First-principles data

| Crystal | Symmetry | Case | Theory | Remark | Result |
|---|---|---|---|---|---|
| RuB | I41md | (103) surface | r2SCAN meta-GGA | - | surface energy 2.66 J/m² |
| PdFeOTe | P4/nmm, no. 129 | at T = 300 K | r2SCAN meta-GGA | - | median speed (heat carriers along the best direction) 2.1 km/s; median lifetime (heat carriers along the best direction) 2.0 ps |
| Rh3Pd3Zn3InGa2 | Cmm2 | - | r2SCAN meta-GGA | - | lowest optical phonon at the zone centre (negative if imaginary) 62.68 cm⁻¹ |
| CrSnGeO6 | P42nm | (110) surface, ending in 2 O over O | r²SCAN+U | - | calculated gap at face 0.52 eV |
| SrIr6In12 | R-3m | - | r2SCAN meta-GGA | - | formation energy -0.26 eV per atom |
| RuMoP | Pnma, no. 62 | - | r2SCAN meta-GGA | - | vibrational free energy (50 K) 44 meV/atom; vibrational free energy (100 K) 43 meV/atom; vibrational free energy (200 K) 31 meV/atom; vibrational free energy (298 K) 9 meV/atom; vibrational free energy (600 K) -98 meV/atom; vibrational free energy (1000 K) -297 meV/atom |
| melt-quenched amorphous Fe₆₆Hf₉Co₈B₁₇ (at.%) | - | - | r2SCAN meta-GGA | a learned potential made the glass | density 8.559 g/cm³; formation energy -0.010 eV/atom |
| Sn₂Au₂Pd | C2/c, no. 15 | - | r2SCAN meta-GGA | - | resistivity times mean free path along worst axis 18.4 ×10⁻¹⁶ Ω m² |
| glassy Si₀.₇₄B₀.₂₆O₀.₄₄₇N₀.₉₄₉ | - | - | r²SCAN+rVV10 | a learned potential made the glass | density 2.699 g/cm³; Young's modulus 176.200 GPa; mean coordination of the cations 3.711; mean bond length 1.656 Å; formation energy -1.514 eV/atom |
| La₂CaF₈ | C2/m, no. 12 | - | r2SCAN meta-GGA | - | rms displacement along one axis at 298 K (Ca) 0.089 Å; rms displacement along one axis at 298 K (La) 0.079 Å; rms displacement along one axis at 298 K (F) 0.110 Å |
| Ga₂FeSi | P6₃/mmc, no. 194 | (0001) in-plane biaxial strain of -3.6%, no out-of-plane cell relaxation | HISS | - | density of states within about 0.2 eV of the Fermi level 0.233 states/eV per atom; energy relative to the unstrained cell 58.61 meV/atom; mean in-plane stress, positive in tension -22.05 GPa |
| Ir₇Mn | I4/mmm, no. 139 | neutral manganese monovacancy (VMn), iridium-rich, 32 atoms/cell | r2SCAN meta-GGA | - | formation energy 1.67 eV |
| K4HCl2F | P2/m | - | r²SCAN+rVV10 | - | energy above hull 32 meV/atom; cohesive energy 3.12 eV/atom; density 2.06 g/cm³ |
| MgSr₂BaTe₄ | Imma, no. 74 | - | r2SCAN meta-GGA | - | hole mass (harmonic mean over directions) 0.366 m_e; energy relative to the P2/m order with 46% unlike pairs 0.06 meV/atom |
| CdCaLi₂Sb₂ | Pmc2₁, no. 26 | - | r2SCAN meta-GGA | - | hole mass (along a) 0.16 m_e; hole mass (along c) 0.72 m_e; hole mass (along b) 4.4 m_e |
| Na3GeTe3 | P21/c | (011) surface, ending in Na over Na | r²SCAN+rVV10 | - | surface energy 0.30 J/m² |